Calculated properties

[r2SCAN+rVV10] orthorhombic GeHg2O4 (#70), at 300 kelvin: median speed (heat carriers along the worst direction) = 1.0 km/s, median lifetime (heat carriers along the worst direction) = 15 ps